DFT results

Calculations on monoclinic C1 Ge1 Si10 (Cm) with DFT-PBEsol yield a volume of the unit cell of 440.3 Å³ and a number of atoms in the cell of 24.

Calculations on hexagonal As2 Hf3 Sb2 Zr1 (P-6m2) with DFT-r2SCAN yield a volume of the unit cell of 348.7 Å³, a number of formula units Z of 2 and a volume per atom of 21.80 Å³.

With OFR2, we obtain for rhombohedral intermetallic Ta2V3Nb (R-3m) a volume of the unit cell (hexagonal axes) of 280.6 Å³ and a number of atoms in the cell of 18.

With DFT (LDA), we obtain for cubic lithium zirconium ruthenium phosphide LiZrRuP (F-43m) a volume of the unit cell (16 atoms) of 216.1 Å³.

With MACE-MPA-0 (machine-learned potential), we obtain for NiPt5Fe2 (I4/mmm) a volume of the unit cell of 231.1 Å³, a number of formula units Z of 2 and a volume per atom of 14.44 Å³.

Calculations on CsCl-type SbIn (Pm-3m) with SevenNet-0 (machine-learned potential) yield a volume of the unit cell (Z = 1) of 54.42 Å³.

With DFT-PBE, we obtain for β-SrSi2 (I4_1/amd) a volume of the unit cell of 275.7 Å³ and a number of atoms in the cell of 12.

With DFT-r2SCAN, we obtain for Mg3Pd (P63/mmc) a volume of the unit cell of 154.2 Å³, a number of atoms in the cell of 8 and a volume per atom of 19.28 Å³.

Calculations on tetragonal nickel aluminum silicide NiAlSi (I4/mmm) with DFT-r2SCAN yield a volume of the unit cell of 165.0 Å³ and a number of formula units Z of 4.

Calculations on rhombohedral Pb4 Po3 Sr12 Te13 (R-3m) with r2SCAN+rVV10 yield a volume of the unit cell (hexagonal axes) of 3532 Å³, a number of formula units Z of 3 and a volume per atom of 36.79 Å³.

Calculations on Cs2PbTe3 (C2/m) with r2SCAN+rVV10 yield a volume of the unit cell of 1096 Å³ and a number of formula units Z of 4.

With MACE-MPA-0 (machine-learned potential), we obtain for tetragonal intermetallic MoCoFe2 (P4/mmm) a volume of the unit cell (Z = 1) of 46.78 Å³.

Calculations on rhombohedral Cl1 H1 S1 Ti1 (R3m) with DFT (LDA) yield a volume of the unit cell (hexagonal axes) of 165.1 Å³ and a number of formula units Z of 3.

With HSE12s, we obtain for orthorhombic intermetallic BaAuGa2 (Cmcm) a volume of the unit cell (Z = 4) of 402.8 Å³ and a volume per atom of 25.18 Å³.

With DFT-PBEsol, we obtain for orthorhombic intermetallic Lu2MnCo2 (Immm) a volume of the unit cell (10 atoms) of 160.4 Å³.

Calculations on K2CrOsO6 (Fm-3m) with DFT-r2SCAN yield a volume of the unit cell of 458.0 Å³, a number of formula units Z of 4 and a volume per atom of 11.45 Å³.

Calculations on monoclinic rubidium lutetium fluoride Rb3LuF6 (C2/m) with DFT-r2SCAN yield a volume of the unit cell (Z = 2) of 410.5 Å³.

Calculations on trigonal beryllium cadmium zinc selenide BeCdZnSe3 (P3m1) with PET-OMAD-S+D3(BJ) (machine-learned potential) yield a volume of the unit cell of 129.5 Å³, a number of atoms in the cell of 6 and a volume per atom of 21.58 Å³.

Calculations on anti-Ruddlesden-Popper Sr4P2O (I4/mmm) with r2SCAN+rVV10 yield a volume of the unit cell (Z = 2) of 364.8 Å³ and a volume per atom of 26.06 Å³.

With DFT-r2SCAN, we obtain for orthorhombic barium nickel scandium sulfide BaNiScS3 (Cmcm) a volume of the unit cell (24 atoms) of 506.6 Å³ and a volume per atom of 21.11 Å³.

Calculations on orthorhombic radium titanium technetium oxide Ra2TiTcO6 (Amm2) with r2SCAN+U yield a volume of the unit cell (Z = 4) of 545.6 Å³ and a volume per atom of 13.64 Å³.

Calculations on rhombohedral strontium scandium titanium oxide SrSc2TiO6 (R32) with DFT-PBEsol yield a volume of the unit cell (hexagonal axes, 30 atoms) of 370.5 Å³.

With BEEF-vdW, we obtain for FeB-type TiB a volume of the unit cell of 84.95 Å³ and a number of atoms in the cell of 8.

With DFT-PBE, we obtain for hexagonal Li3Sb (P63/mmc) a volume of the unit cell (Z = 2) of 160.8 Å³ and a volume per atom of 20.10 Å³.

Calculations on orthorhombic hafnium oxide HfO2 (Pca2_1) with DFT-PBE yield a volume of the unit cell (Z = 4) of 135.5 Å³ and a volume per atom of 11.29 Å³.

With DFT-r2SCAN, we obtain for tetragonal intermetallic Ta2Co5Ir (P4/mmm) a volume of the unit cell (Z = 1) of 99.76 Å³.

Calculations on tetragonal Ge1 In2 N4 Zn1 (I-4) with AM05 yield a volume of the unit cell (Z = 2) of 214.0 Å³.

Calculations on eta-MgZn2 (P63/mmc) with PET-OMAD-S (machine-learned potential) yield a volume of the unit cell of 190.2 Å³ and a number of formula units Z of 4.

Calculations on orthorhombic C1 N1 Ti2 (Cmc2_1) with PET-OMAD-S (machine-learned potential) yield a volume of the unit cell (16 atoms) of 158.9 Å³.

With DFT-PBEsol, we obtain for tetragonal Br1 Eu1 O1 (P4/nmm) a volume of the unit cell of 121.2 Å³ and a number of atoms in the cell of 6.

Calculations on rhombohedral intermetallic Y2RuGa3 (R-3m) with DFT-r2SCAN yield a volume of the unit cell (hexagonal axes, 18 atoms) of 333.4 Å³ and a volume per atom of 18.52 Å³.

With DFT-r2SCAN, we obtain for tetragonal intermetallic YMg4Pt5 (P4/mmm) a volume of the unit cell (10 atoms) of 167.6 Å³.